{"formula": "ScZrP", "sg": "P-62m", "xc": "r2SCAN", "Zr quadrupolar coupling constant CQ (absolute value) [MHz]": 7.91, "highest-frequency Zr NQR line [MHz]": 2.28}
{"formula": "BaSnN₂", "sg": "I4̄2d, no. 122", "xc": "r2SCAN", "static k value": 18.0}
{"formula": "Ba₂ScPd₃As₄", "sg": "P4̄m2, no. 115", "xc": "r2SCAN", "modulus of elasticity in shear [GPa]": 36.2, "Young's modulus E [GPa]": 93.3, "Poisson ratio": 0.29, "mass density [g/cc]": 7.06, "modulus of hydrostatic compression [GPa]": 73.1, "universal elastic anisotropy (AU)": 0.33}
{"formula": "TeO₃", "sg": "C2/m, no. 12", "xc": "r²SCAN+rVV10 and r²SCAN", "electron Fröhlich parameter αe": 1.24, "polaronic binding energy of a conduction electron [meV]": 95, "e⁻ polaron eff. mass [m0]": 0.57, "Fröhlich electron-phonon coupling parameter for holes": 3.54, "polaron binding energy for holes [meV]": 281, "m_pol (holes) [m0]": 8.7}